With r2SCAN meta-GGA, we obtain for the Y-Mg-Ni-In compound YMgNi2In4 (Amm2, orthorhombic) a cell volume V of 318.4 Å³ and a number of formula units Z of 2.
With r²SCAN+SOC, we obtain for Fr2LiScBr2Cl4 (I4/mmm, tetragonal) a unit cell volume of 594.7 Å³, a number of atoms in the cell of 20 and a volume per atom of 29.74 Å³.
Calculations on Hg5S3Se2 (R3m) with Stillinger-Weber (force field) yield a unit cell volume (hexagonal axes) of 788.3 Å³ and a number of atoms in the cell of 30.
Calculations on Ca2GeSi (Amm2, orthorhombic) with PET-MAD-S 1.6 (machine-learned potential) yield a volume of the conventional unit cell (8 atoms) of 194.2 Å³ and a volume per atom of 24.27 Å³.